Computed values

Q: What does r2SCAN+rVV10 with HSE06 band edges give for the Se(i) defect in ordered ZrSe0.5S1.5 [#12] (in the growth environment that most promotes this defect) (remark: further charges may be stable)?
A: The formation energy at the VBM for charge state 0 is 1.46 eV, the formation energy at the VBM for charge state -1 is 2.97 eV and the formation energy at the VBM for charge state -2 is 3.74 eV.